Task: estimate the TASK result for Rb2NaRhI6 [#164].
Answer: computed band gap 1.80 eV

Q: What does r2SCAN give for SrMg2Bi2 [I4/mmm] (+1% biaxial strain in the (001) plane)?
A: The computed band gap is 0.39 eV.

Task: estimate the PBE0 result for ordered Mg0.2Cd0.4Hg0.4Te [#8].
Answer: computed band gap 1.62 eV

Q: What does r2SCAN give for KRhO2 [R-3m]?
A: The computed band gap is 1.78 eV.

Task: estimate the HSE06 result for RbPb2F5 [Immm].
Answer: computed band gap 5.14 eV

Task: estimate the r2SCAN+D3(BJ) result for ordered InSe0.5S2.5 [#1].
Answer: computed band gap 1.39 eV

Q: What does HSE06+D3(BJ) give for LaScI2Br2 [#6] (remark: doubtful)?
A: The computed band gap is 0.21 eV.

Q: What does HSE06 give for Sn2CuTe2F2 [P-4m2]?
A: The computed band gap is 0.00 eV.

Q: What does HSE06 give for a (10-10)-cut slab of Na3Ba3AsSb2 (thickness: approx. 7 Å, indexing: ordered cell)?
A: The computed band gap is 0.72 eV.

Q: What does HSE06 give for RhBr2Cl [Fddd]?
A: The computed band gap is 2.88 eV.

Q: What does r2SCAN+rVV10 give for Tl2AcPuS4 [P2/m]?
A: The computed band gap is 0.71 eV.

Task: estimate the WC result for Ga5N3As2 [#5].
Answer: computed band gap 0.55 eV

Task: estimate the HSE06 result for In5BP4Sb2 [#8].
Answer: computed band gap 0.00 eV

Task: estimate the HSE06 result for ordered K0.5Na0.5HgBr3 [#148].
Answer: computed band gap 3.56 eV

Task: estimate the r2SCAN+rVV10 result for NiFeAl2S5 [#12].
Answer: computed band gap 0.00 eV

Task: estimate the HSE06 result for potassium antimony hexafluoride (KSbF6) [#225].
Answer: computed band gap 7.90 eV